Simulation summary

r2SCAN with the coupling to phonons run on hexagonal TbNi2Ir3 (P6/mmm, no. 191) finished: electronic heat capacity coefficient γel (r2SCAN functional) = 16.49 mJ/(mol K²)
PET-OMAD-S (machine-learned potential) run on ZrTi6Sn2Si2 (R3m) finished: arithmetic mean of the Voigt and Reuss shear moduli = 47.91 GPa, aggregate Young's modulus Y (VRH) = 127.0 GPa, maximum zone-centre phonon frequency ω_max of the modelled cell = 357.8 1/cm, formation energy referenced to the R-3m phases of ZrTi6Sn4 and ZrTi6Si4 = 48.03 meV atom⁻¹, Poisson's ratio from the Hill-averaged bulk and shear moduli = 0.326, longitudinal wave speed cL in a polycrystal = 5.593 km s⁻¹